Simulation summary

Compound	Space group	System	Theory	Result
CaO4Rh2	No. 227	300 K	r²SCAN	median heat-carrier MFP 91 nm; median vg (heat carriers) 3.2 km s⁻¹; median relaxation time of heat-carrying phonons 23 ps
Hf2FePt	P4/mmm	-	r²SCAN	bare Drude plasma energy 5.33 eV; smallest principal value of unscreened ħω_p 4.73 eV; lowest plasmon frequency 13.39 eV; percentage of solar radiation absorbed by an opaque slab 43 %; fraction of daylight transmitted by a 10-nm-thick film 27 %; width of the hyperbolic region 0.00 eV